{"compound": "K2AgCdBr5 (potassium silver cadmium bromide)", "space_group": "Cmc2_1", "method": "r2SCAN+rVV10", "minimum silver–bromine bond distance d_min [Å]": 2.64, "minimum cadmium–bromine bond distance d_min [Å]": 2.66, "minimum potassium–bromine bond distance d_min [Å]": 3.20}
{"compound": "C12H13NO3S", "space_group": "P21", "method": "r2SCAN+rVV10", "minimum hydrogen–nitrogen bond distance d_min [Å]": 1.02, "minimum carbon–hydrogen bond distance d_min [Å]": 1.08, "minimum carbon–oxygen bond distance d_min [Å]": 1.21, "closest C–C contact distance [Å]": 1.38, "minimum carbon–sulfur bond distance d_min [Å]": 1.77}
{"compound": "PdAu6", "space_group": "P4/mmm", "method": "r2SCAN", "closest Au–Au contact distance [Å]": 2.80, "minimum palladium–gold bond distance d_min [Å]": 2.82}
{"compound": "HgP2 (mercury phosphide)", "space_group": "Pna2_1", "method": "r2SCAN", "closest P–P contact distance [Å]": 2.18, "minimum mercury–phosphorus bond distance d_min [Å]": 2.51}
{"compound": "NaLi3Ni4F12 (sodium lithium nickel fluoride)", "space_group": "Im-3", "method": "r2SCAN+U", "minimum lithium–fluorine bond distance d_min [Å]": 1.95, "minimum nickel–fluorine bond distance d_min [Å]": 2.00, "minimum sodium–fluorine bond distance d_min [Å]": 2.67}
{"compound": "AuGa2Te4 (gold gallium telluride)", "space_group": "P-42m", "method": "r2SCAN+rVV10", "minimum gallium–tellurium bond distance d_min [Å]": 2.63, "minimum gold–tellurium bond distance d_min [Å]": 2.71}
{"compound": "KAgCrO4 (potassium silver chromium oxide)", "space_group": "P2_1/m", "method": "r2SCAN", "minimum chromium–oxygen bond distance d_min [Å]": 1.64, "minimum silver–oxygen bond distance d_min [Å]": 2.28, "minimum potassium–oxygen bond distance d_min [Å]": 2.67}
{"compound": "intermetallic NiPt2Zn", "space_group": "Cmmm", "method": "r2SCAN", "minimum nickel–platinum bond distance d_min [Å]": 2.64, "minimum platinum–zinc bond distance d_min [Å]": 2.64}
{"compound": "La2Cu4AlSi3 (lanthanum copper aluminum silicide)", "space_group": "P-4m2", "method": "r2SCAN", "minimum copper–silicon bond distance d_min [Å]": 2.43, "minimum copper–aluminum bond distance d_min [Å]": 2.47, "minimum lanthanum–silicon bond distance d_min [Å]": 3.15}
{"compound": "Pt12Zn3Ge (platinum zinc germanide)", "space_group": "P4/mmm", "method": "r2SCAN", "minimum platinum–zinc bond distance d_min [Å]": 2.74, "minimum platinum–germanium bond distance d_min [Å]": 2.75, "closest Pt–Pt contact distance [Å]": 2.75}
{"compound": "In7Sb", "space_group": "Fm-3m", "method": "r2SCAN", "closest In–In contact distance [Å]": 3.36, "minimum indium–antimony bond distance d_min [Å]": 3.36}
{"compound": "intermetallic Ca3Zn2Al4", "space_group": "C2/m", "method": "r2SCAN", "minimum zinc–aluminum bond distance d_min [Å]": 2.64, "minimum calcium–aluminum bond distance d_min [Å]": 3.06}
{"compound": "intermetallic ScMoRh6", "space_group": "P4/mmm", "method": "r2SCAN", "closest Rh–Rh contact distance [Å]": 2.65, "minimum molybdenum–rhodium bond distance d_min [Å]": 2.69, "minimum scandium–rhodium bond distance d_min [Å]": 2.73}
{"compound": "C12H10ClFN2O2", "space_group": "P-1", "method": "r2SCAN+rVV10", "minimum hydrogen–oxygen bond distance d_min [Å]": 0.98, "minimum hydrogen–nitrogen bond distance d_min [Å]": 1.03, "minimum carbon–hydrogen bond distance d_min [Å]": 1.08, "minimum carbon–oxygen bond distance d_min [Å]": 1.24, "minimum carbon–nitrogen bond distance d_min [Å]": 1.32, "minimum carbon–fluorine bond distance d_min [Å]": 1.36}
{"compound": "AgSbSe2 (silver antimony selenide)", "space_group": "I4_1/amd", "method": "r2SCAN", "minimum silver–selenium bond distance d_min [Å]": 2.85, "minimum antimony–selenium bond distance d_min [Å]": 2.85}
{"compound": "intermetallic VW8", "space_group": "I4/mmm", "method": "r2SCAN", "minimum vanadium–tungsten bond distance d_min [Å]": 2.71, "closest W–W contact distance [Å]": 2.72}
{"compound": "Sr3PdSi2 (strontium palladium silicide)", "space_group": "P2_1/c", "method": "r2SCAN", "minimum palladium–silicon bond distance d_min [Å]": 2.43, "minimum strontium–silicon bond distance d_min [Å]": 3.04}
{"compound": "intermetallic HfTi3", "space_group": "P6_3/mmc", "method": "r2SCAN", "closest Ti–Ti contact distance [Å]": 2.90, "minimum hafnium–titanium bond distance d_min [Å]": 2.97}
{"compound": "FeAuBr3Cl", "space_group": "P1", "method": "r2SCAN+U+rVV10", "minimum iron–chlorine bond distance d_min [Å]": 2.18, "minimum iron–bromine bond distance d_min [Å]": 2.32, "minimum gold–bromine bond distance d_min [Å]": 2.43}
{"compound": "CrVF6 (chromium vanadium fluoride)", "space_group": "R-3", "method": "r2SCAN+U", "minimum chromium–fluorine bond distance d_min [Å]": 1.91, "minimum vanadium–fluorine bond distance d_min [Å]": 1.94}
{"compound": "intermetallic Mg4Zn3Ga", "space_group": "R-3m", "method": "r2SCAN", "minimum magnesium–zinc bond distance d_min [Å]": 2.80, "minimum magnesium–gallium bond distance d_min [Å]": 2.85}
{"compound": "K2NaMnBr5", "space_group": "Cmc21", "method": "r2SCAN+U+rVV10", "minimum manganese–bromine bond distance d_min [Å]": 2.52, "minimum sodium–bromine bond distance d_min [Å]": 2.88, "minimum potassium–bromine bond distance d_min [Å]": 3.14}
{"compound": "intermetallic Sc5CoZn4", "space_group": "P4/mmm", "method": "r2SCAN", "minimum scandium–cobalt bond distance d_min [Å]": 2.77, "minimum scandium–zinc bond distance d_min [Å]": 2.87}
{"compound": "CdIrBr6 (cadmium iridium bromide)", "space_group": "C2/m", "method": "r2SCAN+rVV10", "minimum iridium–bromine bond distance d_min [Å]": 2.45, "minimum cadmium–bromine bond distance d_min [Å]": 2.74}
{"compound": "Y2Cu2B2CN", "space_group": "P4mm", "method": "r2SCAN", "minimum boron–nitrogen bond distance d_min [Å]": 1.42, "minimum boron–carbon bond distance d_min [Å]": 1.46, "minimum copper–boron bond distance d_min [Å]": 2.22, "minimum yttrium–nitrogen bond distance d_min [Å]": 2.33, "minimum yttrium–carbon bond distance d_min [Å]": 2.40}
{"compound": "intermetallic Ni2Pt", "space_group": "P1", "method": "r2SCAN", "closest Ni–Ni contact distance [Å]": 2.50, "minimum nickel–platinum bond distance d_min [Å]": 2.51}
{"compound": "TiVGeC", "space_group": "P6_3mc", "method": "r2SCAN", "minimum vanadium–carbon bond distance d_min [Å]": 2.05, "minimum titanium–carbon bond distance d_min [Å]": 2.11, "minimum vanadium–germanium bond distance d_min [Å]": 2.63}
{"compound": "Ba6Ag2O (barium silver oxide)", "space_group": "P2_1/c", "method": "r2SCAN", "minimum barium–oxygen bond distance d_min [Å]": 2.69, "minimum barium–silver bond distance d_min [Å]": 3.38}
{"compound": "PbMg3(CO3)4", "space_group": "R32", "method": "r2SCAN", "minimum carbon–oxygen bond distance d_min [Å]": 1.28, "minimum magnesium–oxygen bond distance d_min [Å]": 2.02, "minimum lead–oxygen bond distance d_min [Å]": 2.52}
{"compound": "LaCo2GeP", "space_group": "I4mm", "method": "r2SCAN", "minimum cobalt–phosphorus bond distance d_min [Å]": 2.23, "minimum cobalt–germanium bond distance d_min [Å]": 2.35, "minimum lanthanum–cobalt bond distance d_min [Å]": 3.14}
{"compound": "intermetallic SmZn2Al2", "space_group": "I4/mmm", "method": "r2SCAN", "closest Zn–Zn contact distance [Å]": 2.40, "minimum zinc–aluminum bond distance d_min [Å]": 2.56, "minimum samarium–zinc bond distance d_min [Å]": 3.16}
{"compound": "HgCd2O3 (mercury cadmium oxide)", "space_group": "Imm2", "method": "r2SCAN", "minimum cadmium–oxygen bond distance d_min [Å]": 2.19, "minimum mercury–oxygen bond distance d_min [Å]": 2.26}